DFT results

Task: estimate the DFT (r2SCAN) result for NbVMn₂ [P4/mmm].
Answer: mean atoms-in-molecules (AIM) charge on Nb 0.49 e, mean atoms-in-molecules (AIM) charge on V 0.58 e and mean atoms-in-molecules (AIM) charge on Mn -0.54 e

Q: What does DFT (r2SCAN) give for Pr₃Mn₄Sn₄ [Immm]?
A: The mean atoms-in-molecules (AIM) charge on Pr is 1.38 e, the mean atoms-in-molecules (AIM) charge on Mn is 0.24 e and the mean atoms-in-molecules (AIM) charge on Sn is -1.28 e.

Q: What does DFT (r2SCAN) give for LaNiCuAl₅ [Imm2]?
A: The mean atoms-in-molecules (AIM) charge on La is 1.43 e, the mean atoms-in-molecules (AIM) charge on Ni is -3.57 e, the mean atoms-in-molecules (AIM) charge on Cu is -2.92 e and the mean atoms-in-molecules (AIM) charge on Al is 1.01 e.

Q: What does DFT (r2SCAN) give for SrAgAl₂Si [Imm2]?
A: The mean atoms-in-molecules (AIM) charge on Sr is 1.34 e, the mean atoms-in-molecules (AIM) charge on Ag is -0.95 e, the mean atoms-in-molecules (AIM) charge on Al is 0.71 e and the mean atoms-in-molecules (AIM) charge on Si is -1.82 e.

Task: estimate the DFT (r2SCAN) result for CaLaCu₂ [Fm-3m].
Answer: mean atoms-in-molecules (AIM) charge on Ca 1.28 e, mean atoms-in-molecules (AIM) charge on La 1.19 e and mean atoms-in-molecules (AIM) charge on Cu -1.24 e

Q: What does DFT (r2SCAN) give for CrMnFe₂ [Immm]?
A: The mean atoms-in-molecules (AIM) charge on Cr is 0.28 e, the mean atoms-in-molecules (AIM) charge on Mn is 0.04 e and the mean atoms-in-molecules (AIM) charge on Fe is -0.16 e.

Q: What does DFT (r2SCAN) give for AgHfO(PO₄) [C2/c]?
A: The mean atoms-in-molecules (AIM) charge on Ag is 0.71 e, the mean atoms-in-molecules (AIM) charge on Hf is 2.80 e, the mean atoms-in-molecules (AIM) charge on P is 3.89 e and the mean atoms-in-molecules (AIM) charge on O is -1.48 e.

Task: estimate the r²SCAN+U result for Sr₂Y₂Cu₂O₇ [Ima2].
Answer: mean atoms-in-molecules (AIM) charge on Sr 1.59 e, mean atoms-in-molecules (AIM) charge on Y 2.17 e, mean atoms-in-molecules (AIM) charge on Cu 1.10 e and mean atoms-in-molecules (AIM) charge on O -1.39 e

Q: What does DFT (r2SCAN) give for La2Ni4AgSn3 [P-4m2]?
A: The mean atoms-in-molecules (AIM) charge on La is 1.56 e, the mean atoms-in-molecules (AIM) charge on Ni is -0.52 e, the mean atoms-in-molecules (AIM) charge on Ag is -0.39 e and the mean atoms-in-molecules (AIM) charge on Sn is -0.22 e.

Q: What does DFT (r2SCAN) give for CaPtTeO₆ [P-31c]?
A: The mean atoms-in-molecules (AIM) charge on Ca is 1.68 e, the mean atoms-in-molecules (AIM) charge on Pt is 1.65 e, the mean atoms-in-molecules (AIM) charge on Te is 3.35 e and the mean atoms-in-molecules (AIM) charge on O is -1.11 e.

Q: What does r²SCAN+U give for Rb₂RaU₂O₇ [I4/mmm]?
A: The mean atoms-in-molecules (AIM) charge on Rb is 0.85 e, the mean atoms-in-molecules (AIM) charge on Ra is 1.62 e, the mean atoms-in-molecules (AIM) charge on U is 2.78 e and the mean atoms-in-molecules (AIM) charge on O is -1.27 e.

Q: What does r²SCAN+rVV10 give for SiSeS [Cmmm]?
A: The mean atoms-in-molecules (AIM) charge on Si is 2.46 e, the mean atoms-in-molecules (AIM) charge on Se is -1.11 e and the mean atoms-in-molecules (AIM) charge on S is -1.35 e.